Computed values

Crystal; Space group; Functional; Result
Rb2CoNp3O12; R-3m; r²SCAN; "volume of the unit cell (hexagonal axes) 886.7 Å³; number of formula units Z 3"
AuCl; I41/amd; SevenNet-0 (machine-learned potential); conventional cell volume (16 atoms) 454.9 Å³
Sc6PdSi2; P-62m; SevenNet-l3i5 (machine-learned potential); "cell volume 185.8 Å³; number of atoms in the cell 9; volume per atom 20.64 Å³"
Zn4AsTe2Br; I-4; r2SCAN+rVV10; "unit-cell volume 421.4 Å³; number of formula units Z 2; volume per atom 26.34 Å³"
Ca2TiNbO6; P4/mmm; SevenNet-0 (machine-learned potential); "unit cell volume 126.0 Å³; number of atoms in the cell 10"
Sr2TeBr2; R-3m; optB88-vdW; volume of the conventional unit cell (hexagonal axes, 15 atoms) 557.0 Å³
HfZr2Pt4Ge4; Immm; r2SCAN+rVV10; "volume of the unit cell (22 atoms) 373.6 Å³; volume per atom 16.98 Å³"
CuPdSe2; Pmna; r2SCAN+rVV10; "conventional cell volume 168.2 Å³; number of atoms in the cell 8; volume per atom 21.02 Å³"